According to r2SCAN, ordered Zr<sub>0.5</sub>Ti<sub>0.5</sub>As<sub>0.5</sub>P<sub>0.5</sub> (space group P6<sub>3</sub>mc, No. 186) has a states at the Fermi level of 0.32 per eV per atom.
According to r2SCAN, VCuZn<sub>2</sub> (space group P4/mmm, No. 123) has a states at the Fermi level of 0.32 per eV per atom.
According to r2SCAN, Sr<sub>3</sub>Zn<sub>2</sub>Si<sub>4</sub> (space group C2/m, No. 12) has a states at the Fermi level of 0.22 per eV per atom.
According to r²SCAN+rVV10, La<sub>3</sub>BiNSe (space group P2<sub>1</sub>/m, No. 11) has a states at the Fermi level of 0.49 per eV per atom.
At the r2SCAN level, Ir<sub>2</sub>AuSn<sub>4</sub> (space group R-3m, No. 166) shows a states at the Fermi level of 0.36 per eV per atom.
According to r2SCAN, Ni<sub>6</sub>Cu<sub>3</sub>Zn (space group Cm, No. 8) has a states at the Fermi level of 0.82 per eV per atom.
According to r2SCAN, Nb<sub>6</sub>VGa (space group Pm-3, No. 200) has a states at the Fermi level of 0.83 per eV per atom.
According to r2SCAN, Sr<sub>2</sub>PdP<sub>2</sub> (space group C2/m, No. 12) has a states at the Fermi level of 0.36 per eV per atom.
At the r2SCAN level, Zr<sub>4</sub>BiSbP<sub>2</sub> (space group P-6m2, No. 187) shows a states at the Fermi level of 0.25 per eV per atom.
According to r2SCAN, Y<sub>4</sub>Fe<sub>3</sub>C<sub>5</sub> (space group C2/m, No. 12) has a states at the Fermi level of 0.34 per eV per atom.
At the r2SCAN level, La<sub>2</sub>Au<sub>2</sub>Sn (space group Immm, No. 71) shows a states at the Fermi level of 0.78 per eV per atom.
At the r2SCAN level, CsCl-type CaPd (space group Pm-3m) shows a states at the Fermi level of 0.33 per eV per atom.
At the r2SCAN level, La<sub>2</sub>Fe<sub>3</sub>Al<sub>9</sub> (space group C2/c, No. 15) shows a states at the Fermi level of 0.48 per eV per atom.
At the r²SCAN+U+rVV10 level, K3Fe2Cl8 (space group P-1) shows a states at the Fermi level of 0.74 per eV per atom.
According to r2SCAN, TiCu7Al5 (space group Imm2) has a states at the Fermi level of 0.31 per eV per atom.
At the r2SCAN level, Mg3Pd2Zn (space group P4/mmm) shows a states at the Fermi level of 0.33 per eV per atom.